Simulation summary

monoclinic ZrMg₂Cl₂F₆ (C2/m) was studied in DFT (r2SCAN), where its conventional cell volume (22 atoms) equals 403.7 Å³.
orthorhombic MoWO₅ (Amm2) was studied in DFT (PBEsol), where its conventional cell volume (Z = 2) equals 183.3 Å³.
Within PET-OMat-S (machine-learned potential), tetragonal Co₂VTiAs₂ (P4̄m2) is found to have a conventional cell volume (Z = 1) of 86.45 Å³.
fcc Co was studied in DFT (PBE), where its conventional cell volume equals 43.70 Å³ and its number of atoms in the cell equals 4.
W2Mo2Ge3Si5 (Amm2) was studied in MACE-MPA-0 (machine-learned potential), where its conventional cell volume equals 341.1 Å³ and its number of formula units Z equals 2.
tetragonal SnAlAgS₄ (I4̄) was studied in DFT (PBEsol), where its conventional cell volume equals 324.7 Å³ and its number of atoms in the cell equals 14.
hexagonal NiRh₂Mo₃ (P6̄m2) was studied in DFT (PBEsol), where its conventional cell volume (6 atoms) equals 83.30 Å³.
Within SevenNet-l3i5 (machine-learned potential), monoclinic Ga₄In₂PSb₅ (Pm) is found to have a conventional cell volume of 361.4 Å³, a number of formula units Z of 1 and a volume per atom of 30.11 Å³.
Within DFT (PBEsol), trigonal Ga₃Pb₃Ge₂SbO₁₄ (P321) is found to have a conventional cell volume (Z = 1) of 316.5 Å³.
Within DFT (r2SCAN), ZnHfN2 (I41/amd) is found to have a conventional cell volume (16 atoms) of 180.5 Å³.
Within PET-OMat-S (machine-learned potential), tetragonal InAgHf₂ (P4/mmm) is found to have a conventional cell volume (Z = 1) of 82.31 Å³.
monoclinic W₄SeTe₇ (Cm) was studied in r2SCAN+rVV10, where its conventional cell volume equals 602.2 Å³, its number of formula units Z equals 2 and its volume per atom equals 25.09 Å³.
Within DFT (PBEsol), orthorhombic TlSbO₄ (Cmmm) is found to have a conventional cell volume of 160.1 Å³ and a number of atoms in the cell of 12.
Within DFT (r2SCAN), monoclinic TaTi₄₇Hf₁₅Si (Pm) is found to have a conventional cell volume (64 atoms) of 1178 Å³.
Within DFT (r2SCAN), trigonal GaInP₂ (P3m1) is found to have a conventional cell volume (4 atoms) of 91.75 Å³.
rhombohedral Co₄ZnS₅ (R3m) was studied in r2SCAN+rVV10, where its conventional cell volume (hexagonal axes, 30 atoms) equals 542.1 Å³.
Within DFT (r2SCAN), cubic GaNi₂Sc (Fm3̄m) is found to have a conventional cell volume of 214.6 Å³ and a number of atoms in the cell of 16.
triclinic C₄N₅Se₃ (P1̄) was studied in rVV10, where its conventional cell volume (Z = 2) equals 351.6 Å³.
tetragonal TiGeSe (P4/nmm) was studied in PET-OMAD-S (machine-learned potential), where its conventional cell volume equals 99.36 Å³, its number of formula units Z equals 2 and its volume per atom equals 16.56 Å³.
tetragonal TcSmGe (P4/nmm) was studied in DFT (r2SCAN), where its conventional cell volume equals 122.4 Å³ and its number of atoms in the cell equals 6.
Within DFT (r2SCAN), monoclinic Mn₆WMo₂Si₃ (C2/m) is found to have a conventional cell volume of 285.3 Å³ and a number of formula units Z of 2.
Within DFT (r2SCAN), monoclinic NbTa₁₂O₃₃ (C2) is found to have a conventional cell volume (92 atoms) of 1272 Å³.
orthorhombic Al₂Cu₂Co (Imm2) was studied in MACE-MPA-0 (machine-learned potential), where its conventional cell volume (10 atoms) equals 126.7 Å³.
Mg2GeSe4 (Pnma) was studied in DFT (r2SCAN), where its conventional cell volume equals 672.6 Å³ and its number of formula units Z equals 4.